Simulation summary

- Au2ThSi2 (space group I4/mmm): DFT-r2SCAN average Bader volume of Th 22.1 Å3, average Bader volume of Au 21.4 Å3, average Bader volume of Si 15.5 Å3
- TlV2Cl8 (space group C2/m): r2SCAN+U+rVV10 average Bader volume of Tl 31.3 Å3, average Bader volume of V 10.2 Å3, average Bader volume of Cl 32.6 Å3
- Cu2CeGe2 (space group I4/mmm): DFT-r2SCAN average Bader volume of Ce 20.6 Å3, average Bader volume of Cu 14.2 Å3, average Bader volume of Ge 19.4 Å3
- V2Zr2GeSi (space group P4mm): DFT-r2SCAN average Bader volume of Zr 15.5 Å3, average Bader volume of V 12.4 Å3, average Bader volume of Ge 22.2 Å3, average Bader volume of Si 21.7 Å3
- Ca2Sr3P3 (space group P6_3/mcm): r2SCAN+rVV10 average Bader volume of Sr 21.4 Å3, average Bader volume of Ca 15.0 Å3, average Bader volume of P 38.7 Å3
- lead(II) hexacyanoferrate(II) (Pb2Fe(CN)6) (space group P-3): r2SCAN+rVV10 average Bader volume of Pb 25.2 Å3, average Bader volume of Fe 7.8 Å3, average Bader volume of C 10.1 Å3, average Bader volume of N 18.7 Å3
- PdRh2Hf (space group P4/mmm): DFT-r2SCAN average Bader volume of Hf 11.9 Å3, average Bader volume of Rh 16.5 Å3, average Bader volume of Pd 16.1 Å3
- RaOsO3 (space group P63/mmc): DFT-r2SCAN average Bader volume of Ra 24.2 Å3, average Bader volume of Os 11.5 Å3, average Bader volume of O 11.9 Å3
- CrV12 (space group R-3m): DFT-r2SCAN average Bader volume of V 13.5 Å3, average Bader volume of Cr 15.2 Å3
- Zn4Rh5Co (space group P4/mmm): DFT-r2SCAN average Bader volume of Co 10.2 Å3, average Bader volume of Rh 16.1 Å3, average Bader volume of Zn 10.5 Å3
- GaInCa2Se5 (space group Cmc2_1): r2SCAN+rVV10 average Bader volume of Ca 14.4 Å3, average Bader volume of In 16.9 Å3, average Bader volume of Ga 13.6 Å3, average Bader volume of Se 32.0 Å3
- SnInLaCa (space group Pmmm): DFT-r2SCAN average Bader volume of Ca 15.6 Å3, average Bader volume of La 25.8 Å3, average Bader volume of In 36.2 Å3, average Bader volume of Sn 40.4 Å3